Computed values

Within r2SCAN+U, NiMn2O6 (P-31m) is found to have a density of 5.16 g/cc.
Within r2SCAN+rVV10, ErBiCl₆ (No. 5) is found to have a density of 4.08 g/cc and an energy relative to competing phases of 18 meV per atom.
Within r2SCAN+rVV10, InZr₃F₁₃ (No. 166) is found to have a density of 3.82 g/cc and a cohesive energy of 5.67 eV per atom.
Within DFT (r2SCAN), pyrite-type MgSe₂ (No. 205) is found to have a density of 4.48 g/cc, an energy relative to competing phases of -11 meV per atom and a cohesive energy of 3.25 eV per atom.
Within DFT (r2SCAN), Ti₂Mn₂CoSn (No. 164) is found to have a density of 7.10 g/cc, an energy relative to competing phases of 150 meV per atom, a cohesive energy of 4.12 eV per atom and a DOS at EF of 0.73 per eV per atom.
Within r2SCAN+rVV10, Ca₃PbTe₄ (No. 65) is found to have a density of 5.29 g/cc, an energy relative to competing phases of 16 meV per atom and a cohesive energy of 4.01 eV per atom.
RbMgAs (P4/nmm) was studied in hybrid DFT (HSE06), where its density equals 3.549 g/cc, its average nearest-neighbor distance equals 3.001 Å, its lattice constant a equals 4.603 Å, its c equals 8.158 Å and its mean distance d_avg of the 4 nearest atoms from the As site equals 2.724 Å.
Within DFT (r2SCAN), Ag₃InHfO₅ (No. 99) is found to have a density of 7.99 g/cc, an energy relative to competing phases of 306 meV per atom, a cohesive energy of 4.53 eV per atom and a DOS at EF of 0.30 per eV per atom.
NiHf2GeTe5 (P63/mmc) was studied in r2SCAN+rVV10, where its density equals 8.00 g/cc, its energy relative to competing phases equals 351 meV per atom, its cohesive energy equals 4.25 eV per atom and its DOS at EF equals 0.61 per eV per atom.
Within r2SCAN+rVV10, amorphous LaHfOxNy (La:Hf = 56:44, O:N = 87:13) (remark: a learned potential made the glass) is found to have a density of 7.54 g/cc.
Within DFT (r2SCAN), Au₂Ga (No. 36) is found to have a density of 14.93 g/cc, an energy relative to competing phases of 20 meV per atom, a cohesive energy of 3.36 eV per atom and a DOS at EF of 0.16 per eV per atom.
Ca₃CuON₂ (No. 123) was studied in vdW-DF-cx, where its density equals 3.70 g/cc, its energy relative to competing phases equals 22 meV per atom and its DOS at EF equals 0.54 per eV per atom.